Calculated properties

When Ba4MgIn2 (#166) is calculated with r2SCAN, the convex hull distance ΔE_hull is 71 meV per atom, the crystal binding energy relative to isolated atoms is 2.42 eV atom⁻¹, the Fermi-level density of states is 1.00 per eV per atom, the bare Sommerfeld coefficient is 16.45 mJ/(mol K²) and the mass density is 4.31 g/cm3.

When Cu3Zn (#44) is calculated with r2SCAN, the convex hull distance ΔE_hull is 15 meV per atom, the crystal binding energy relative to isolated atoms is 3.35 eV atom⁻¹, the Fermi-level density of states is 0.26 per eV per atom, the bare Sommerfeld coefficient is 2.40 mJ/(mol K²) and the mass density is 8.93 g/cm3.

We ran r²SCAN+U on PbV6O11 (C2/m) and found that its convex hull distance ΔE_hull is 10 meV per atom, its Fermi-level density of states is 0.07 per eV per atom, its bare Sommerfeld coefficient is 3.1 mJ/(mol K²), its mass density is 5.91 g/cm3 and its DFT+SOC formation energy is -2.367 eV atom⁻¹.

When Mg8CuGa2 (C2/m) is calculated with r2SCAN, the convex hull distance ΔE_hull is 45 meV per atom, the crystal binding energy relative to isolated atoms is 2.19 eV atom⁻¹, the Fermi-level density of states is 0.32 per eV per atom, the bare Sommerfeld coefficient is 8.4 mJ/(mol K²) and the mass density is 3.04 g/cm3.

We ran r2SCAN on SrLaRh2In4 (#38) and found that its convex hull distance ΔE_hull is 2 meV per atom, its crystal binding energy relative to isolated atoms is 3.96 eV atom⁻¹, its Fermi-level density of states is 0.42 per eV per atom, its bare Sommerfeld coefficient is 7.84 mJ/(mol K²) and its mass density is 7.88 g/cm3.

We ran r2SCAN on CaMg2Ga2 (#139) and found that its convex hull distance ΔE_hull is 0.0 meV per atom, its crystal binding energy relative to isolated atoms is 2.60 eV atom⁻¹, its Fermi-level density of states is 0.47 per eV per atom, its bare Sommerfeld coefficient is 5.60 mJ/(mol K²) and its mass density is 3.36 g/cm3.

When TlAgSbTe3 (P21/m) is calculated with r²SCAN+rVV10, the convex hull distance ΔE_hull is 44 meV per atom, the crystal binding energy relative to isolated atoms is 2.78 eV atom⁻¹, the Fermi-level density of states is 0.41 per eV per atom, the bare Sommerfeld coefficient is 5.82 mJ/(mol K²), the mass density is 7.25 g/cm3 and the DFT+SOC formation energy is -0.122 eV atom⁻¹.

When NbW3Mo4 (#47) is calculated with r2SCAN, the convex hull distance ΔE_hull is 5 meV per atom, the crystal binding energy relative to isolated atoms is 6.66 eV atom⁻¹, the Fermi-level density of states is 0.46 per eV per atom, the bare Sommerfeld coefficient is 8.64 mJ/(mol K²), the mass density is 13.35 g/cm3 and the DFT+SOC formation energy is -0.049 eV atom⁻¹.

We ran r2SCAN on Zr5GaSb3 (#193) and found that its convex hull distance ΔE_hull is 0.0 meV per atom, its crystal binding energy relative to isolated atoms is 5.20 eV atom⁻¹, its Fermi-level density of states is 0.38 per eV per atom, its bare Sommerfeld coefficient is 8.10 mJ/(mol K²), its mass density is 7.78 g/cm3 and its DFT+SOC formation energy is -0.873 eV atom⁻¹.

When ZrTiFe (Imma) is calculated with r2SCAN, the convex hull distance ΔE_hull is 42 meV per atom, the crystal binding energy relative to isolated atoms is 5.12 eV atom⁻¹, the Fermi-level density of states is 0.53 per eV per atom, the bare Sommerfeld coefficient is 3.72 mJ/(mol K²) and the mass density is 6.39 g/cm3.

We ran r2SCAN on Zr2Ti (#189) and found that its convex hull distance ΔE_hull is 64 meV per atom, its crystal binding energy relative to isolated atoms is 5.29 eV atom⁻¹, its Fermi-level density of states is 0.63 per eV per atom, its bare Sommerfeld coefficient is 4.44 mJ/(mol K²) and its mass density is 5.92 g/cm3.

When ordered SrIr2Sn0.5Ge1.5 (#115) is calculated with r2SCAN, the convex hull distance ΔE_hull is 58 meV per atom, the crystal binding energy relative to isolated atoms is 5.31 eV atom⁻¹, the Fermi-level density of states is 0.42 per eV per atom, the bare Sommerfeld coefficient is 4.95 mJ/(mol K²), the mass density is 10.88 g/cm3 and the DFT+SOC formation energy is -0.594 eV atom⁻¹.

When PrNi2In (#51) is calculated with r2SCAN, the convex hull distance ΔE_hull is 0.0 meV per atom, the Fermi-level density of states is 0.55 per eV per atom, the bare Sommerfeld coefficient is 5.20 mJ/(mol K²) and the mass density is 8.19 g/cm3.

We ran r2SCAN on MnNi4Pt (#65) and found that its convex hull distance ΔE_hull is 39 meV per atom, its crystal binding energy relative to isolated atoms is 4.80 eV atom⁻¹, its Fermi-level density of states is 0.67 per eV per atom, its bare Sommerfeld coefficient is 9.48 mJ/(mol K²), its mass density is 11.27 g/cm3 and its DFT+SOC formation energy is -0.210 eV atom⁻¹.

We ran r2SCAN on Ta2CrB2 (#127) and found that its convex hull distance ΔE_hull is 0.0 meV per atom, its crystal binding energy relative to isolated atoms is 7.08 eV atom⁻¹, its Fermi-level density of states is 0.27 per eV per atom, its bare Sommerfeld coefficient is 3.20 mJ/(mol K²), its mass density is 12.82 g/cm3 and its DFT+SOC formation energy is -0.730 eV atom⁻¹.

When ScNi2Pt (#123) is calculated with r2SCAN, the convex hull distance ΔE_hull is 0.0 meV per atom, the crystal binding energy relative to isolated atoms is 5.44 eV atom⁻¹, the Fermi-level density of states is 0.59 per eV per atom, the bare Sommerfeld coefficient is 5.56 mJ/(mol K²), the mass density is 10.9 g/cm3 and the DFT+SOC formation energy is -0.673 eV atom⁻¹.

We ran r2SCAN on Ba3Rh7In2 (#166) and found that its convex hull distance ΔE_hull is 0.0 meV per atom, its crystal binding energy relative to isolated atoms is 4.41 eV atom⁻¹, its Fermi-level density of states is 0.36 per eV per atom, its bare Sommerfeld coefficient is 10.3 mJ/(mol K²) and its mass density is 9.27 g/cm3.

When Sr3Au8Ge3 (Pnnm) is calculated with r2SCAN, the convex hull distance ΔE_hull is 31 meV per atom, the crystal binding energy relative to isolated atoms is 3.72 eV atom⁻¹, the Fermi-level density of states is 0.30 per eV per atom, the bare Sommerfeld coefficient is 9.9 mJ/(mol K²), the mass density is 11.37 g/cm3 and the DFT+SOC formation energy is -0.546 eV atom⁻¹.

When InPo (#194) is calculated with r²SCAN+rVV10, the convex hull distance ΔE_hull is 0.0 meV per atom, the crystal binding energy relative to isolated atoms is 2.84 eV atom⁻¹, the Fermi-level density of states is 0.002 per eV per atom, the bare Sommerfeld coefficient is 0.012 mJ/(mol K²), the mass density is 7.05 g/cm3 and the DFT+SOC formation energy is -0.219 eV atom⁻¹.

When Sc5ZrAl6 (#71) is calculated with r2SCAN, the convex hull distance ΔE_hull is 39 meV per atom, the crystal binding energy relative to isolated atoms is 4.40 eV atom⁻¹, the Fermi-level density of states is 0.46 per eV per atom, the bare Sommerfeld coefficient is 13.0 mJ/(mol K²) and the mass density is 3.46 g/cm3.

When Lu3Pd2Ga9 (Immm) is calculated with r2SCAN, the convex hull distance ΔE_hull is 0.0 meV per atom, the crystal binding energy relative to isolated atoms is 3.98 eV atom⁻¹, the Fermi-level density of states is 0.16 per eV per atom, the bare Sommerfeld coefficient is 5.5 mJ/(mol K²) and the mass density is 9.33 g/cm3.

When Sc4NiPt5 (#12) is calculated with r2SCAN, the convex hull distance ΔE_hull is 33 meV per atom, the crystal binding energy relative to isolated atoms is 6.06 eV atom⁻¹, the Fermi-level density of states is 0.57 per eV per atom, the bare Sommerfeld coefficient is 13.5 mJ/(mol K²), the mass density is 11.66 g/cm3 and the DFT+SOC formation energy is -1.118 eV atom⁻¹.

When CaPt2Al9 (#141) is calculated with r2SCAN, the convex hull distance ΔE_hull is 90 meV per atom, the crystal binding energy relative to isolated atoms is 4.35 eV atom⁻¹, the Fermi-level density of states is 0.30 per eV per atom, the bare Sommerfeld coefficient is 8.6 mJ/(mol K²), the mass density is 5.51 g/cm3 and the DFT+SOC formation energy is -0.534 eV atom⁻¹.

When LiCa2Ge3 (#58) is calculated with r2SCAN, the convex hull distance ΔE_hull is 0.0 meV per atom, the crystal binding energy relative to isolated atoms is 3.55 eV atom⁻¹, the Fermi-level density of states is 0.17 per eV per atom, the bare Sommerfeld coefficient is 2.34 mJ/(mol K²) and the mass density is 3.78 g/cm3.

We ran r2SCAN on CrNi14Al (#123) and found that its convex hull distance ΔE_hull is 21 meV per atom, its crystal binding energy relative to isolated atoms is 4.60 eV atom⁻¹, its Fermi-level density of states is 0.95 per eV per atom, its bare Sommerfeld coefficient is 36.0 mJ/(mol K²) and its mass density is 8.67 g/cm3.

We ran r2SCAN on CaNiGe3 (#65) and found that its convex hull distance ΔE_hull is 0.0 meV per atom, its crystal binding energy relative to isolated atoms is 4.13 eV atom⁻¹, its Fermi-level density of states is 0.32 per eV per atom, its bare Sommerfeld coefficient is 3.75 mJ/(mol K²) and its mass density is 5.71 g/cm3.

We ran r2SCAN on La5Ag4Ga (P4/mmm) and found that its convex hull distance ΔE_hull is 17 meV per atom, its crystal binding energy relative to isolated atoms is 3.73 eV atom⁻¹, its Fermi-level density of states is 0.76 per eV per atom, its bare Sommerfeld coefficient is 18.0 mJ/(mol K²) and its mass density is 7.20 g/cm3.

When Pd4PtCu3 (Pmma) is calculated with r2SCAN, the convex hull distance ΔE_hull is 24 meV per atom, the crystal binding energy relative to isolated atoms is 4.31 eV atom⁻¹, the Fermi-level density of states is 0.67 per eV per atom, the bare Sommerfeld coefficient is 12.64 mJ/(mol K²), the mass density is 12.19 g/cm3 and the DFT+SOC formation energy is -0.089 eV atom⁻¹.

When Y2PBrCl (#156) is calculated with r²SCAN+rVV10, the convex hull distance ΔE_hull is 2 meV per atom, the crystal binding energy relative to isolated atoms is 5.17 eV atom⁻¹, the Fermi-level density of states is 0.25 per eV per atom, the bare Sommerfeld coefficient is 2.90 mJ/(mol K²) and the mass density is 4.16 g/cm3.

When Sr4NiSb3O12 (#229) is calculated with r²SCAN+U, the convex hull distance ΔE_hull is 82 meV per atom, the Fermi-level density of states is 0.11 per eV per atom, the bare Sommerfeld coefficient is 5.0 mJ/(mol K²), the mass density is 6.07 g/cm3 and the DFT+SOC formation energy is -2.294 eV atom⁻¹.

We ran r2SCAN on Hf3Rh2CuAl3 (#189) and found that its convex hull distance ΔE_hull is 4 meV per atom, its crystal binding energy relative to isolated atoms is 5.72 eV atom⁻¹, its Fermi-level density of states is 0.25 per eV per atom, its bare Sommerfeld coefficient is 5.31 mJ/(mol K²), its mass density is 9.87 g/cm3 and its DFT+SOC formation energy is -0.764 eV atom⁻¹.

When SbSe2 (Cmcm) is calculated with r²SCAN+rVV10, the convex hull distance ΔE_hull is 93 meV per atom, the crystal binding energy relative to isolated atoms is 2.88 eV atom⁻¹, the Fermi-level density of states is 0.44 per eV per atom, the bare Sommerfeld coefficient is 3.15 mJ/(mol K²), the mass density is 6.01 g/cm3 and the DFT+SOC formation energy is -0.143 eV atom⁻¹.